* La3TaO7 in P-1, at 600 K: r²SCAN phonon frequency at 50% of cumulative κ_lat (grain size 100 nm) 61 1/cm, phonon frequency at 90% of cumulative κ_lat (grain size 100 nm) 280 1/cm